the W-terminated WC(0001)–Pb(111) interface was studied in r²SCAN+rVV10, where its work of separation equals 2.34 J/m², its work of adhesion (at most twice the metal's surface energy) equals 0.93 J/m², its contact angle equals 0 degrees and its spacing equals 2.47 Å.
rhombohedral Rh8Y3Ca (space group #160) was studied in r²SCAN, where its reflectance (450 nm) equals 59 %, its reflectance (550 nm) equals 61 %, its reflectance (633 nm) equals 71 % and its reflectance (650 nm) equals 72 %.
monoclinic PaAg2K2Se4 (space group #12) was studied in r²SCAN+rVV10, where its energy of formation equals -1.2 eV per atom.
Within r²SCAN+rVV10 with HSE06 band edges, the Cd vacancy in monoclinic SnCdAg2Se3S (space group #8) is found to have a transition level above valence band (0/-2) of 0.34 eV and a transition level below conduction band (0/-2) of 0.48 eV.